1. Ag9In4 with Cu on 14 of 36 Ag sites and Bi on 2 of 16 In sites: DFT-r2SCAN relative volume of formation -7.54 %, enthalpy of formation 0.00420 eV/atom, energy with respect to the most stable combination of other phases 0.049 eV/atom
2. Au4Al in which Cu and Zn respectively replace 5 of 16 Au and 2 of 4 Al atoms: DFT-r2SCAN relative volume of formation -0.44 %, enthalpy of formation -0.1577 eV/atom, energy with respect to the most stable combination of other phases 0.0094 eV/atom
3. Ni2Al3 alloyed with Ga at 2 of 12 Al positions: DFT-r2SCAN relative volume of formation -4.17 %, enthalpy of formation -0.611 eV/atom, energy with respect to the most stable combination of other phases -0.0059 eV/atom
4. NiGa in which Au and Sn respectively replace 4 of 10 Ni and 2 of 10 Ga atoms: DFT-r2SCAN (remark: it fails the test of stability) relative volume of formation -9.73 %, enthalpy of formation -0.190 eV/atom, energy with respect to the most stable combination of other phases 0.15 eV/atom
5. Au3In2 alloyed with Pb at 2 of 8 In positions: DFT-r2SCAN relative volume of formation 1.70 %, enthalpy of formation -0.1681 eV/atom, energy with respect to the most stable combination of other phases 0.0103 eV/atom
6. AuSn IMC: DFT-r2SCAN relative volume of formation 2.07 %, enthalpy of formation -37.2 kJ/mol, energy with respect to the most stable combination of other phases -12.4 kJ/mol
7. CuSn with Ag on 3 of 10 Cu sites: DFT-r2SCAN relative volume of formation -2.11 %, enthalpy of formation -0.0144 eV/atom, energy with respect to the most stable combination of other phases 0.025 eV/atom
8. NiSb3: DFT-r2SCAN relative volume of formation -7.99 %, enthalpy of formation -50.4 kJ/mol, energy with respect to the most stable combination of other phases 6.0 kJ/mol
9. Au8Al3 in which Pt and Ga respectively replace 13 of 32 Au and 1 of 12 Al atoms: DFT-r2SCAN (remark: it fails the test of stability) relative volume of formation -1.81 %, enthalpy of formation -0.474 eV/atom, energy with respect to the most stable combination of other phases 0.12 eV/atom
10. NiSn with Au on 4 of 10 Ni sites and Ga on 4 of 10 Sn sites: DFT-r2SCAN relative volume of formation -6.00 %, enthalpy of formation -0.248 eV/atom, energy with respect to the most stable combination of other phases 0.045 eV/atom
11. Au4Al in which Ni and In respectively replace 2 of 16 Au and 1 of 4 Al atoms: DFT-r2SCAN relative volume of formation -2.79 %, enthalpy of formation -0.1746 eV/atom, energy with respect to the most stable combination of other phases 0.0423 eV/atom
12. PtSb2: DFT-r2SCAN relative volume of formation -12.4 %, enthalpy of formation -153.6 kJ/mol, energy with respect to the most stable combination of other phases -72 kJ/mol
13. PdSn4 alloyed with Ni at 2 of 4 Pd positions: DFT-r2SCAN relative volume of formation -4.66 %, enthalpy of formation -0.176 eV/atom, energy with respect to the most stable combination of other phases 0.0073 eV/atom
14. Au2Al: DFT-r2SCAN relative volume of formation -3.06 %, enthalpy of formation -92.04 kJ/mol, energy with respect to the most stable combination of other phases -3.09 kJ/mol, tensile modulus 102.600 GPa, bulk modulus 136.8 GPa, isotropic shear modulus G 37.3 GPa
15. Ni2In3 alloyed with Pt at 3 of 8 Ni positions: DFT-r2SCAN relative volume of formation -10.1 %, enthalpy of formation -0.354 eV/atom, energy with respect to the most stable combination of other phases 0.041 eV/atom
16. Cu3Sb in which Pt and Bi respectively replace 4 of 18 Cu and 2 of 6 Sb atoms: DFT-r2SCAN (remark: it fails the test of stability) relative volume of formation -10.2 %, enthalpy of formation -0.00450 eV/atom, energy with respect to the most stable combination of other phases 0.19 eV/atom